Mo₃Nb (P4/mmm) by r2SCAN => principal EFG component Vzz at the Nb site -0.84 ×10²¹ V/m², (Vxx − Vyy)/Vzz at the Nb site 0.00, Nb NQCC (absolute value) 6.53 MHz, highest pure quadrupole resonance frequency of niobium 1.09 MHz